When BCuHg2Se4 (I-4, tetragonal) is calculated with HSE06 with spin-orbit coupling, the offset of the lowest direct bandgap above the fundamental bandgap (HSE06 hybrid functional with spin–orbit interaction) is 0.00 eV and the HSE06 band gap reduction due to spin-orbit coupling is 0.10 eV.